r2SCAN run on tetragonal LaNi2Ge2 [I4/mmm] finished: conventional cell volume (10 atoms) = 173.3 Å³
r2SCAN+rVV10 run on triclinic KTi5Te10 [P-1] finished: conventional cell volume (16 atoms) = 539.8 Å³
r2SCAN run on hexagonal Sc5Sn3 [P63/mcm] finished: conventional cell volume (16 atoms) = 374.6 Å³
MACE-MPA-0 (machine-learned potential) run on cubic KAgO [F-43m] finished: conventional cell volume (12 atoms) = 232.9 Å³
r2SCAN+rVV10 run on ZrAsS [P4/nmm] finished: conventional cell volume (Z = 2) = 109.4 Å³
r2SCAN+U run on NiSb2O6 [P321] finished: conventional cell volume (Z = 3) = 291.6 Å³
PBE run on monoclinic Gd(OH)2Cl [P21/m] finished: conventional cell volume = 152.4 Å³, number of formula units Z = 2, volume per atom = 12.70 Å³
PBEsol run on orthorhombic Ti3SiB [Cmcm] (remark: doubtful: it relaxed to a cell whose proportions differ from the given one's by over 8%) finished: conventional cell volume = 276.1 Å³, number of formula units Z = 4
revPBE run on orthorhombic Na2MgGeO4 [Pmm2] finished: conventional cell volume (Z = 1) = 88.87 Å³
r2SCAN run on orthorhombic ZrMnAs [Pnma] finished: conventional cell volume (12 atoms) = 198.7 Å³, volume per atom = 16.56 Å³
r2SCAN run on olivine-type lithium zinc chloride finished: conventional cell volume = 571.2 Å³, number of atoms in the cell = 28
revTPSS run on trigonal rubidium iron molybdate [P-3m1] finished: conventional cell volume = 218.3 Å³, number of formula units Z = 1, volume per atom = 18.19 Å³
r2SCAN+D4 run on (Se6)(NH3)2 [P-1] finished: conventional cell volume = 254.9 Å³, number of formula units Z = 1, volume per atom = 18.21 Å³
MACE-MPA-0 (machine-learned potential) run on tetragonal Sr2HfZrO6 [P4/mcc] finished: conventional cell volume = 283.6 Å³, number of atoms in the cell = 20, volume per atom = 14.18 Å³
SevenNet-l3i5 (machine-learned potential) run on monoclinic InGa3N2As2 [Pm] finished: conventional cell volume = 145.4 Å³, number of formula units Z = 1
PBEsol run on GeSSe [Pc] finished: conventional cell volume = 301.1 Å³, number of atoms in the cell = 12